According to r2SCAN meta-GGA, Au3LaSi2 (space group C2/m) has a volume-normalized absorption cross section of a small nanosphere in water (400–700 nm) of 17 μm²/μm³ and a volume-normalized absorption cross section of a small nanosphere in water (700–1350 nm) of 5.6 μm²/μm³. According to r2SCAN meta-GGA, In3PtRh2Y3 (space group P-62m) has a volume-normalized absorption cross section of a small nanosphere in water (400–700 nm) of 17 μm²/μm³ and a volume-normalized absorption cross section of a small nanosphere in water (700–1350 nm) of 6.3 μm²/μm³. At the r2SCAN meta-GGA level, FeMnN2 (space group I-42d) shows a volume-normalized absorption cross section of a small nanosphere in water (400–700 nm) of 15 μm²/μm³ and a volume-normalized absorption cross section of a small nanosphere in water (700–1350 nm) of 7.7 μm²/μm³. According to r2SCAN meta-GGA, Ir5Ni5La2 (space group Pmmm) has a volume-normalized absorption cross section of a small nanosphere in water (400–700 nm) of 13 μm²/μm³ and a volume-normalized absorption cross section of a small nanosphere in water (700–1350 nm) of 3.4 μm²/μm³. According to r2SCAN meta-GGA, C14 Fe2Mo has a volume-normalized absorption cross section of a small nanosphere in water (400–700 nm) of 9.3 μm²/μm³ and a volume-normalized absorption cross section of a small nanosphere in water (700–1350 nm) of 3.1 μm²/μm³. At the r2SCAN meta-GGA level, Cu3Ni2Eu (space group P6/mmm) shows a volume-normalized absorption cross section of a small nanosphere in water (400–700 nm) of 18 μm²/μm³ and a volume-normalized absorption cross section of a small nanosphere in water (700–1350 nm) of 5.0 μm²/μm³. According to r2SCAN meta-GGA, Cu10MgCa (space group Pmmm) has a volume-normalized absorption cross section of a small nanosphere in water (400–700 nm) of 24 μm²/μm³ and a volume-normalized absorption cross section of a small nanosphere in water (700–1350 nm) of 2.9 μm²/μm³. At the r2SCAN meta-GGA level, CuNiSb4 (space group P21/c) shows a volume-normalized absorption cross section of a small nanosphere in water (400–700 nm) of 9.3 μm²/μm³ and a volume-normalized absorption cross section of a small nanosphere in water (700–1350 nm) of 2.8 μm²/μm³. At the r2SCAN meta-GGA level, TiPrGe (space group P4/nmm) shows a volume-normalized absorption cross section of a small nanosphere in water (400–700 nm) of 15 μm²/μm³ and a volume-normalized absorption cross section of a small nanosphere in water (700–1350 nm) of 5.7 μm²/μm³. According to r2SCAN meta-GGA, Cu2Pd3Fe (space group P4/mmm) has a volume-normalized absorption cross section of a small nanosphere in water (400–700 nm) of 16 μm²/μm³ and a volume-normalized absorption cross section of a small nanosphere in water (700–1350 nm) of 3.4 μm²/μm³. According to r2SCAN meta-GGA, Pd2TaAl (space group P4/mmm) has a volume-normalized absorption cross section of a small nanosphere in water (400–700 nm) of 23 μm²/μm³ and a volume-normalized absorption cross section of a small nanosphere in water (700–1350 nm) of 5.5 μm²/μm³. At the r2SCAN meta-GGA level, Ag2Pd15La2 (space group R-3m) shows a volume-normalized absorption cross section of a small nanosphere in water (400–700 nm) of 16 μm²/μm³ and a volume-normalized absorption cross section of a small nanosphere in water (700–1350 nm) of 5.4 μm²/μm³. At the r2SCAN meta-GGA level, BiCuPd2 (space group P4/mmm) shows a volume-normalized absorption cross section of a small nanosphere in water (400–700 nm) of 17 μm²/μm³ and a volume-normalized absorption cross section of a small nanosphere in water (700–1350 nm) of 4.0 μm²/μm³. According to r2SCAN+rVV10, Nb2AuSe6 (space group C2/m) has a volume-normalized absorption cross section of a small nanosphere in water (400–700 nm) of 10 μm²/μm³ and a volume-normalized absorption cross section of a small nanosphere in water (700–1350 nm) of 5.4 μm²/μm³. According to r2SCAN meta-GGA, AgPdSb4 (space group P21/c) has a volume-normalized absorption cross section of a small nanosphere in water (400–700 nm) of 11 μm²/μm³ and a volume-normalized absorption cross section of a small nanosphere in water (700–1350 nm) of 3.4 μm²/μm³. According to r2SCAN meta-GGA, RhCe2N3 (space group Immm) has a volume-normalized absorption cross section of a small nanosphere in water (400–700 nm) of 17 μm²/μm³ and a volume-normalized absorption cross section of a small nanosphere in water (700–1350 nm) of 5.8 μm²/μm³. According to r2SCAN meta-GGA, GaTiY (space group P4/nmm) has a volume-normalized absorption cross section of a small nanosphere in water (400–700 nm) of 18 μm²/μm³ and a volume-normalized absorption cross section of a small nanosphere in water (700–1350 nm) of 5.4 μm²/μm³. At the r2SCAN meta-GGA level, AlPdMgBa (space group R3m) shows a volume-normalized absorption cross section of a small nanosphere in water (400–700 nm) of 36 μm²/μm³ and a volume-normalized absorption cross section of a small nanosphere in water (700–1350 nm) of 5.8 μm²/μm³. At the r2SCAN meta-GGA level, In5Ir2La (space group Immm) shows a volume-normalized absorption cross section of a small nanosphere in water (400–700 nm) of 16 μm²/μm³ and a volume-normalized absorption cross section of a small nanosphere in water (700–1350 nm) of 5.9 μm²/μm³. At the r2SCAN meta-GGA level, LiCoGa5 (space group P4/mmm) shows a volume-normalized absorption cross section of a small nanosphere in water (400–700 nm) of 10 μm²/μm³ and a volume-normalized absorption cross section of a small nanosphere in water (700–1350 nm) of 3.9 μm²/μm³. At the r2SCAN meta-GGA level, PtFeNb2 (space group P4/mmm) shows a volume-normalized absorption cross section of a small nanosphere in water (400–700 nm) of 11 μm²/μm³ and a volume-normalized absorption cross section of a small nanosphere in water (700–1350 nm) of 3.7 μm²/μm³. At the r2SCAN meta-GGA level, LaSi3 (space group P63/mmc) shows a volume-normalized absorption cross section of a small nanosphere in water (400–700 nm) of 11 μm²/μm³ and a volume-normalized absorption cross section of a small nanosphere in water (700–1350 nm) of 3.0 μm²/μm³. According to r2SCAN meta-GGA, NbZrHf2N (space group P4/mmm) has a volume-normalized absorption cross section of a small nanosphere in water (400–700 nm) of 15 μm²/μm³ and a volume-normalized absorption cross section of a small nanosphere in water (700–1350 nm) of 4.3 μm²/μm³. At the r2SCAN meta-GGA level, AlGa2MgBa (space group I-4m2) shows a volume-normalized absorption cross section of a small nanosphere in water (400–700 nm) of 13 μm²/μm³ and a volume-normalized absorption cross section of a small nanosphere in water (700–1350 nm) of 5.6 μm²/μm³.